Calculated properties

rhombohedral B₆P(011̄2) on tetragonal MgSiAs₂(100) was studied in r²SCAN+rVV10, where its interface separation energy equals 2.72 J/m2, its minimum atom–atom distance between film and substrate equals 2.03 Å and its interfacial dipole shift equals 0.42 eV.
Within r²SCAN+rVV10, monoclinic Ta₂Se₃(101̄) on hexagonal WC(101̄0) is found to have an interface separation energy of 0.792 J/m2, a minimum atom–atom distance between film and substrate of 2.02 Å and a contact potential of -0.883 eV.
face-centered cubic Pt(100) on hexagonal InN(101̄0), lattice match 3 was studied in r²SCAN+rVV10 (remark: this method failed a lab check: work of separation), where its interface separation energy equals 2.83 J/m2.
bct In(101) on monoclinic Pt₃Si(111̄) was studied in r²SCAN+rVV10, where its interface separation energy equals 2.52 J/m2, its minimum atom–atom distance between film and substrate equals 2.71 Å and its contact potential equals -1.40 eV.
hexagonal Cd(0001) on cubic PoO₂(111) was studied in r²SCAN+rVV10 (remark: this method failed a lab check: work of separation), where its interface separation energy equals 0.510 J/m2.
Within r²SCAN+rVV10, trigonal CdAs₂O₆(101̄1) on cubic GaAs(110) is found to have an interface separation energy of 0.68 J/m2, a minimum atom–atom distance between film and substrate of 1.74 Å and an interfacial dipole shift of 1.37 eV.
Within r²SCAN+rVV10, tetragonal MnPd(101) on wurtzite-derived Mg₂PN₃(100) (remark: this method failed a lab check: work of separation) is found to have an interface separation energy of 1.35 J/m2.
rhombohedral NaHoS₂(0001) on cubic GaAs(111)A, lattice match 3 was studied in r²SCAN+rVV10, where its interface separation energy equals 0.697 J/m2, its minimum atom–atom distance between film and substrate equals 2.66 Å and its interfacial dipole shift equals -2.82 eV.
Within r²SCAN+rVV10, α-MoB-structured WB(110) covered by Pd(001) (remark: this method failed its lab check) is found to have a work of interfacial separation per unit area of 4.02 J/m2, a W_ad (capped at 2γ_metal) of 4.02 J/m2 and a contact angle (CA) of 24 °.
Within r²SCAN+rVV10, Pmmn Ag3Sn(001) on Pbcn W2C(101) is found to have an interface separation energy of 2.76 J/m2, a minimum atom–atom distance between film and substrate of 2.31 Å and a contact potential of 0.10 eV.
body-centered cubic Ta(111) on tetragonal YB₄(100) was studied in r²SCAN+rVV10, where its interface separation energy equals 3.41 J/m2, its minimum atom–atom distance between film and substrate equals 2.32 Å and its contact potential equals 0.224 eV.
Within r²SCAN+rVV10, brownmillerite Ca₂Al₂O₅(010) on inverse perovskite K₃AuO(110) is found to have an interface separation energy of 0.965 J/m2, a minimum atom–atom distance between film and substrate of 1.74 Å and an interfacial dipole shift of 2.70 eV.
tetragonal Nb₅Te₄(100) on monoclinic AlGa₃N₄(010) [wurtzite (11-20)] was studied in r²SCAN+rVV10 (remark: this method failed a lab check: work of separation), where its interface separation energy equals 0.22 J/m2.
Pm-3m FeCo(110) on Amm2 BaTiO3(010) was studied in r²SCAN+rVV10 (remark: this method failed a lab check: work of separation), where its interface separation energy equals 1.56 J/m2.
hexagonal MoSe₂(0001) on hexagonal BN(0001) was studied in r²SCAN+rVV10, where its interface separation energy equals 0.349 J/m2, its minimum atom–atom distance between film and substrate equals 3.48 Å and its interfacial dipole shift equals 0.236 eV.
Within r²SCAN+rVV10, two-layer TiTaS₄ (remark: this method failed a lab check: work of separation) is found to have a separation work of 0.339 J/m2.
Within r²SCAN+rVV10, cubic ErSb(100) on cubic SrS(100) (remark: this method failed a lab check: work of separation) is found to have an interface separation energy of 1.17 J/m2.
Fddd TiSi2(111) on Fddd RuGa2(111) was studied in r²SCAN+rVV10 (remark: this method failed a lab check: work of separation), where its interface separation energy equals 3.60 J/m2.
Within r²SCAN+rVV10, cubic HfO₂(111) on orthorhombic SrCaSi(001) is found to have an interface separation energy of 1.22 J/m2, a minimum atom–atom distance between film and substrate of 2.23 Å and an interfacial dipole shift of 0.874 eV.
tetragonal NbP(101) on cubic CdSe(110) was studied in r²SCAN+rVV10 (remark: this method failed a lab check: work of separation), where its interface separation energy equals 1.67 J/m2.
Cu3Au(111) on AlN(11−20) (wurtzite structure) was studied in r²SCAN+rVV10 (remark: this method failed its lab check), where its work of interfacial separation per unit area equals 1.58 J/m2, its W_ad (capped at 2γ_metal) equals 1.58 J/m2 and its contact angle (CA) equals 92 °.
Pca21 ZrO2(110) on R-3m KPrS2(10-14) was studied in r²SCAN+rVV10, where its interface separation energy equals 0.951 J/m2, its minimum atom–atom distance between film and substrate equals 2.30 Å and its interfacial dipole shift equals -0.382 eV.
I-42d ZnSiAs2(101) on I-42d CuGaSe2(101), fit 2 was studied in r²SCAN+rVV10, where its interface separation work (W_sep) equals 0.81 J/m2, its d_min across the interface equals 2.40 Å and its potential step due to the interface dipole equals 0.15 eV.
Fm-3m SrTe(100) on F-43m AlAs(110) was studied in r²SCAN+rVV10, where its interface separation energy equals 0.34 J/m2, its minimum atom–atom distance between film and substrate equals 2.80 Å and its interfacial dipole shift equals -1.02 eV.
m-LaVO₄(010) on orthorhombic InI(111) was studied in r²SCAN+rVV10, where its interface separation energy equals 0.565 J/m2, its minimum atom–atom distance between film and substrate equals 2.39 Å and its interfacial dipole shift equals -0.421 eV.
orthorhombic Ni₂Si(101) on hexagonal VB₂(101̄1) was studied in r²SCAN+rVV10, where its interface separation energy equals 3.46 J/m2, its minimum atom–atom distance between film and substrate equals 1.98 Å and its contact potential equals 0.25 eV.
Within r²SCAN+rVV10, rhombohedral RbHoO₂(101̄4) on monoclinic Nb₂O₅(111) is found to have an interface separation energy of 1.35 J/m2, a minimum atom–atom distance between film and substrate of 1.87 Å and an interfacial dipole shift of -1.85 eV.
Within r²SCAN+rVV10, hexagonal Ta₂AlC(0001) on orthorhombic Mo₂C(010) is found to have an interface separation energy of 5.38 J/m2, a minimum atom–atom distance between film and substrate of 2.16 Å and a contact potential of 0.708 eV.
Within r²SCAN+rVV10, cubic LaMg₂(111) on hexagonal LaSeF(101̄2) (remark: this method failed a lab check: work of separation) is found to have an interface separation energy of 1.23 J/m2.
P63/mmc La(0001) on R-3 ZnSnF6(01-12) was studied in r²SCAN+rVV10 (remark: this method failed a lab check: work of separation), where its interface separation energy equals 6.61 J/m2.
Within r²SCAN+rVV10, F-43m GaAs(100) on P4/nmm Ba2OTe(001) is found to have an interface separation energy of 0.506 J/m2, a minimum atom–atom distance between film and substrate of 2.68 Å and an interfacial dipole shift of 1.30 eV.
cubic Nb₃Sn(100) on B1 CdO(100) was studied in r²SCAN+rVV10 (remark: this method failed a lab check: work of separation), where its interface separation energy equals 2.56 J/m2.